| Formula | Space group | System | Functional | Fraction of the scattering of heat-carrying phonons arising from four-phonon (4ph) processes in an HSE06 Boltzmann transport calculation at 300 K [%] |
|---|---|---|---|---|
| Al<sub>4</sub>Cu<sub>3</sub>NdO<sub>12</sub> | Im-3 | temperature: 300 | HSE06 | 2.2 |